Simulation summary

trigonal Li<sub>2</sub>ThBi<sub>2</sub> (P-3m1, no. 164), at 1 GPa by LDA (VWN) → electron effective mass 0.35 m0